First-principles data

| formula | symmetry | theory | result |
|---|---|---|---|
| Pd₃Au₂Ga₂ | C2/m, #12 | r2SCAN meta-GGA | minimum Pd–Ga interatomic distance 2.50 Å; minimum Au–Ga interatomic distance 2.67 Å |
| Mg₂Ga₂Te₅ | P-3m1, #164 | r2SCAN+rVV10 | minimum Ga–Te interatomic distance 2.53 Å; minimum Mg–Te interatomic distance 2.85 Å |
| Sr₃Ga₈Al₃ | Immm, #71 | r2SCAN meta-GGA | minimum Ga–Al interatomic distance 2.65 Å; shortest Ga–Ga distance 2.65 Å; minimum Sr–Ga interatomic distance 3.19 Å |
| tetragonal double perovskite barium holmium tantalate | - | r2SCAN meta-GGA | minimum Ta–O interatomic distance 2.00 Å; minimum Ho–O interatomic distance 2.23 Å; minimum Ba–O interatomic distance 2.86 Å |
| ZnInAlF6 | Imma | r2SCAN meta-GGA | minimum Al–F interatomic distance 1.79 Å; minimum Zn–F interatomic distance 2.02 Å; minimum In–F interatomic distance 2.48 Å |
| Ba2CuAs3 | Fmmm | r2SCAN+rVV10 | minimum Cu–As interatomic distance 2.32 Å; minimum Ba–As interatomic distance 3.31 Å |
| LaAu5Ge2 | Immm | r2SCAN meta-GGA | minimum Au–Ge interatomic distance 2.48 Å; minimum La–Ge interatomic distance 3.37 Å |
| ZrPd₆Pt₂ | P4₂/mnm, #136 | r2SCAN meta-GGA | shortest Pd–Pd distance 2.79 Å; minimum Pd–Pt interatomic distance 2.79 Å; minimum Zr–Pd interatomic distance 2.79 Å |
| SrRhPdSi₂ | I-4m2, #119 | r2SCAN meta-GGA | minimum Pd–Si interatomic distance 2.44 Å; minimum Rh–Si interatomic distance 2.44 Å; minimum Sr–Si interatomic distance 3.25 Å |
| Ce₂USe₄ | I-42d, #122 | r2SCAN+rVV10 | minimum U–Se interatomic distance 3.01 Å; minimum Ce–Se interatomic distance 3.02 Å |
| BaCa₂Au₃ | Cmmm, #65 | r2SCAN meta-GGA | minimum Ca–Au interatomic distance 3.03 Å; minimum Ba–Au interatomic distance 3.25 Å |
| Sr₅Fe₃F₁₉ | Cc, #9 | r2SCAN+U | minimum Fe–F interatomic distance 1.89 Å; minimum Sr–F interatomic distance 2.35 Å |
| Co5PdPt2 | I4/mmm | r2SCAN meta-GGA | shortest Co–Co distance 2.61 Å; minimum Co–Pd interatomic distance 2.61 Å; minimum Co–Pt interatomic distance 2.61 Å |
| C₆H₁₂Li₂O₁₂S₂ | P-1, #2 | r2SCAN+rVV10 | minimum H–O interatomic distance 0.97 Å; minimum H–C interatomic distance 1.08 Å; minimum C–O interatomic distance 1.36 Å; shortest C–C distance 1.39 Å; minimum O–S interatomic distance 1.46 Å; minimum Li–O interatomic distance 1.96 Å |
| Y2Ni6B | R-3m | r2SCAN meta-GGA | minimum Ni–B interatomic distance 2.04 Å; minimum Y–Ni interatomic distance 2.70 Å |
| Pd9AuIn2 | P4/mmm | r2SCAN meta-GGA | minimum Pd–In interatomic distance 2.80 Å; shortest Pd–Pd distance 2.80 Å; minimum Pd–Au interatomic distance 2.81 Å |
| Cs₃Pr₂TmS₆ | C2/m, #12 | r2SCAN+rVV10 | minimum Tm–S interatomic distance 2.74 Å; minimum Pr–S interatomic distance 2.88 Å; minimum Cs–S interatomic distance 3.45 Å |
| C₉H₂₀Cl₂N₂O₅Pt | P-1, #2 | r2SCAN+rVV10 | minimum H–Cl interatomic distance 2.31 Å; minimum Pt–Cl interatomic distance 2.32 Å |
| C₁₀H₁₄Br₂ClN | P-1, #2 | r2SCAN+rVV10 | minimum H–N interatomic distance 1.04 Å; minimum C–H interatomic distance 1.08 Å; shortest C–C distance 1.39 Å; minimum C–Br interatomic distance 1.89 Å; minimum H–Cl interatomic distance 2.07 Å |
| Na₄ReN₃ | Cc, #9 | r2SCAN meta-GGA | minimum Re–N interatomic distance 1.79 Å; minimum Na–N interatomic distance 2.32 Å |
| SrNiP₂O₇ | P2₁/c, #14 | r2SCAN+U | minimum P–O interatomic distance 1.51 Å; minimum Ni–O interatomic distance 1.98 Å; minimum Sr–O interatomic distance 2.50 Å |
| Ba₃LaS₄ | P2/c, #13 | r2SCAN+rVV10 | minimum La–S interatomic distance 2.97 Å; minimum Ba–S interatomic distance 3.10 Å |
| Ag₃PdCl₆F₂ | C2/m, #12 | r2SCAN meta-GGA | minimum Ag–F interatomic distance 2.09 Å; minimum Pd–Cl interatomic distance 2.32 Å |
| PbMgCdO₄ | Imma, #74 | r2SCAN meta-GGA | minimum Mg–O interatomic distance 2.13 Å; minimum Pb–O interatomic distance 2.13 Å; minimum Cd–O interatomic distance 2.18 Å |